Computed values

Formula & Symmetry & Method & Remark & Direct absorption edge (α = 1 μm⁻¹) [eV] & Calculated absorption onset relative to the band gap [eV] & Direct absorption edge (α = 10 μm⁻¹) [eV] & Absorption coefficient at 589 nm from direct transitions [per μm] & Limiting efficiency of a 0.5-micrometre-thick solar cell based on the direct absorption spectrum [%] \\
\hline
TaCrLi$_4$O$_6$ & C2, No. 5 & r²SCAN+U shifted to the HSE06 gap & - & 5.02 & 0.16 & 5.15 & 0.00 & 0.0 \\
W$_2$EuKO$_8$ & C2/c, No. 15 & r²SCAN shifted to the HSE06 gap & - & 3.51 & 0.04 & 7.07 & 0.00 & 1.2 \\
orthorhombic barium chloride & - & r²SCAN+rVV10 shifted to the HSE06 gap & - & 6.94 & 0.65 & 7.33 & 0.00 & 0.0 \\
BiP$_5$O$_{14}$ & Pnma, No. 62 & r²SCAN shifted to the HSE06 gap & - & 7.08 & 0.06 & 7.13 & 0.00 & 0.0 \\
TlCs$_5$Cl$_6$ & C2/m, No. 12 & r²SCAN shifted to the HSE06 gap + spin-orbit coupling & - & 5.17 & 0.00 & 5.17 & 0.00 & 0.0 \\
CeAsO$_4$F & Pnma, No. 62 & r²SCAN shifted to the HSE06 gap & - & 3.32 & 0.06 & 3.49 & 0.00 & 2.1 \\
Al2AuCsBr8 & R-3 & r²SCAN+rVV10 shifted to the HSE06 gap & - & 3.72 & 0.43 & 4.94 & 0.00 & 0.4 \\
TmPr$_2$Cs$_3$S$_6$ & C2/m, No. 12 & r²SCAN+rVV10 shifted to the HSE06 gap & 4f levels left out & 3.43 & 0.44 & 3.59 & 0.00 & 1.5 \\
Ti$_2$Zn$_2$BaO$_7$ & Imm2, No. 44 & r²SCAN shifted to the HSE06 gap & - & 4.64 & 0.58 & 4.73 & 0.00 & 0.0 \\
PN$_4$H$_8$Cl & Pbcn, No. 60 & r²SCAN+rVV10 shifted to the HSE06 gap & - & 7.05 & 0.54 & 7.81 & 0.00 & 0.0 \\
NpLi$_2$NaI$_6$ & R3, No. 146 & r²SCAN+rVV10 shifted to the HSE06 gap & - & 4.48 & 0.98 & 4.62 & 0.00 & 0.3 \\
HgNa$_2$F$_6$ & Pnnm, No. 58 & r²SCAN shifted to the HSE06 gap & - & 3.30 & 0.70 & 3.40 & 0.00 & 1.7 \\
Cs4NpO5 & I4/m & r²SCAN+rVV10 shifted to the HSE06 gap & - & 4.68 & 1.21 & 5.05 & 0.00 & 0.0 \\
CH$_4$N$_6$ & P2$_1$/c, No. 14 & r²SCAN+rVV10 shifted to the HSE06 gap & - & 5.46 & 0.07 & 5.48 & 0.00 & 0.0 \\
CH6F6N3P & R-3m & r²SCAN+rVV10 shifted to the HSE06 gap & - & 7.18 & 0.10 & 7.40 & 0.00 & 0.0 \\
PbK$_2$RbCl$_5$ & Immm, No. 71 & r²SCAN shifted to the HSE06 gap + spin-orbit coupling & - & 3.33 & 0.08 & 3.33 & 0.00 & 2.1 \\
C4H2O4 & P21/m & r²SCAN+rVV10 shifted to the HSE06 gap & - & 4.40 & 0.29 & 4.69 & 0.00 & 0.0 \\
Ag$_5$YCl$_8$ & I$\bar{4}$, No. 82 & r²SCAN shifted to the HSE06 gap & - & 4.03 & 0.72 & 4.95 & 0.00 & 0.1 \\
Th2O(PO4)2 & Cmce & r²SCAN shifted to the HSE06 gap & - & 7.25 & 0.30 & 7.46 & 0.00 & 0.0 \\
K$_3$Os(SO$_2$)(CN)$_4$·H$_2$O & P$\bar{1}$, No. 2 & r²SCAN+rVV10 shifted to the HSE06 gap & - & 3.46 & 0.01 & 3.72 & 0.00 & 0.8 \\
12R-FeNaCs$_2$F$_6$ & - & r²SCAN+U shifted to the HSE06 gap & - & 6.20 & 0.99 & 6.34 & 0.00 & 0.0 \\
Tl2ThBr4Cl2 & C2/m & r²SCAN shifted to the HSE06 gap + spin-orbit coupling & - & 4.16 & 0.13 & 4.63 & 0.00 & 0.0 \\
ScAg$_3$F$_6$ & P6$_3$22, No. 182 & r²SCAN shifted to the HSE06 gap & - & 4.27 & 0.62 & 6.75 & 0.00 & 0.1 \\
CuSiF$_6$·4H$_2$O & P2$_1$/c, No. 14 & r²SCAN+rVV10 shifted to the HSE06 gap & - & 5.33 & 0.16 & 7.48 & 0.00 & 0.0 \\
C$_{20}$H$_{16}$N$_{14}$Ni & P$\bar{1}$, No. 2 & r²SCAN+rVV10 shifted to the HSE06 gap & - & 4.32 & 0.71 & 5.42 & 0.00 & 0.2 \\
CsTl3Cl4 & Cmmm & r²SCAN+rVV10 shifted to the HSE06 gap & - & 3.70 & 0.05 & 4.43 & 0.00 & 0.5 \\
RbTl2Br3 & Immm & r²SCAN+rVV10 shifted to the HSE06 gap & - & 3.72 & 0.06 & 4.16 & 0.00 & 0.5 \\
Zn3P2S8 & P-3m1 & r²SCAN shifted to the HSE06 gap & - & 3.49 & 0.54 & 4.05 & 0.00 & 1.3 \\
BaMg2FeH8 & P-3m1 & r²SCAN shifted to the HSE06 gap & - & 3.98 & 0.47 & 5.53 & 0.00 & 0.2 \\
C4H12N2NiO6S2 & P21/c & r²SCAN+rVV10 shifted to the HSE06 gap & - & 6.12 & 0.99 & 6.97 & 0.00 & 0.0 \\
monoclinic BiBa$_2$SbO$_6$ & - & r²SCAN shifted to the HSE06 gap & - & 3.96 & 1.15 & 3.98 & 0.00 & 0.0 \\
KCaSiO$_4$H & P2$_1$, No. 4 & r²SCAN shifted to the HSE06 gap & - & 7.04 & 0.91 & 7.60 & 0.00 & 0.0 \\